Calculated properties

Compound, Space group, Case, Theory, Result, experimental value
YVO4, I41/amd, temperature: 300, r²SCAN, "lattice thermal conductivity along the c axis at 300 K (BTE, r2SCAN) 11.47 W m-1 K-1; r2SCAN lattice thermal conductivity to linear CTE ratio κL/α at 300 K 2.61 MW/m", "thermal conductivity = 9.5 W/(m K) (single crystal, along c, undoped, approximate literature average)"
Lu2S3, R-3c, temperature: 300, r²SCAN, "lattice thermal conductivity along the c axis at 300 K (BTE, r2SCAN) 7.66 W m-1 K-1", -
Pb2DyTaO6, P21/c, temperature: 300, r²SCAN, "lattice thermal conductivity along the c axis at 300 K (BTE, r2SCAN) 1.12 W m-1 K-1", -
magnesium germanium phosphide, P-4m2, temperature: 300, r²SCAN, "lattice thermal conductivity along the c axis at 300 K (BTE, r2SCAN) 22.56 W m-1 K-1", -
Al2TeO6, P42/mnm, temperature: 300, r²SCAN, "lattice thermal conductivity along the c axis at 300 K (BTE, r2SCAN) 36.02 W m-1 K-1", -
ordered Mg0.5Zn0.5S, Pna21, temperature: 300, r²SCAN, "lattice thermal conductivity along the c axis at 300 K (BTE, r2SCAN) 13.77 W m-1 K-1", -
Sn6Cu6Pb3Sr3Ba6Sb2S32, R3, temperature: 300, r²SCAN, "lattice thermal conductivity along the c axis at 300 K (BTE, r2SCAN) 0.45 W m-1 K-1", -
ordered Mg0.5Zn0.5BeS2, I-4, "temperature: 300, grain: 20", r²SCAN, "lattice thermal conductivity along the c axis at 300 K (BTE, r2SCAN) 15.37 W m-1 K-1", -
CdMg2Cl6, C2/m, temperature: 300, r2SCAN+rVV10, "lattice thermal conductivity along the c axis at 300 K (BTE, r2SCAN) 1.14 W m-1 K-1", -
PoSe2, P-3m1, temperature: 300, r2SCAN+rVV10, "lattice thermal conductivity along the c axis at 300 K (BTE, r2SCAN) 1.53 W m-1 K-1", -
T2-MgAl2C2, P-3m1, temperature: 300, r²SCAN, "lattice thermal conductivity along the c axis at 300 K (BTE, r2SCAN) 14.90 W m-1 K-1; relative increase in r²SCAN κ_lat at T = 300 K on removing phonon-isotope scattering 2.6 %", -
MoSCl, F-43m, temperature: 300, r2SCAN+rVV10, "lattice thermal conductivity along the c axis at 300 K (BTE, r2SCAN) 7.80 W m-1 K-1", -
ZrSiO4, I41/amd, temperature: 300, r²SCAN, "lattice thermal conductivity along the c axis at 300 K (BTE, r2SCAN) 24.18 W m-1 K-1; r2SCAN lattice thermal conductivity to linear CTE ratio κL/α at 300 K 7.55 MW/m", "thermal conductivity = 0.0392 W/(cm K) (zircon, single crystal, along c, 318.8 K, natural crystal with some impurity)"
Al2ZnGeN4, Pmn21, "temperature: 300, grain: 20", r²SCAN, "lattice thermal conductivity along the c axis at 300 K (BTE, r2SCAN) 75.04 W m-1 K-1", -